First-principles data

We ran rVV10 on SnO in Pmn2_1, orthorhombic and found that its volume of the conventional unit cell is 78.84 Å³ and its number of formula units Z is 2.